Computed values

compound, symmetry, theory, remark, result
Er3CuSiS7, P6_3, HSE, 4f levels left out, computed Eg^dir 3.08 eV; computed band gap with SOC 2.79 eV
K2Zr6O13, C2/m, r²SCAN, -, computed Eg^dir 5.05 eV
C17H14N2O, P-1, HSE, -, computed Eg^dir 4.13 eV; computed band gap with SOC 4.10 eV
CaCu3O4, Pm-3n, r²SCAN+U, -, computed Eg^dir 1.21 eV